- WBeN2 (space group P6_3mc, hexagonal): AFQMC on cohesion (against r²SCAN) ΔE_coh (AFQMC − DFT) 0.16 eV per atom
- CaB2C6 (space group Amm2, orthorhombic): AFQMC on cohesion (against r²SCAN) ΔE_coh (AFQMC − DFT) -0.17 eV per atom